Compound & Symmetry & Method & Result \\
\hline
ULi3S4 & I4/mmm & r2SCAN & mean Bader charge (Li) 0.90 e; mean Bader charge (U) 2.17 e; mean Bader charge (S) -1.22 e \\
AlSrSiH & P3m1 & r2SCAN & mean Bader charge (Sr) 1.42 e; mean Bader charge (Al) 1.85 e; mean Bader charge (Si) -2.43 e; mean Bader charge (H) -0.85 e \\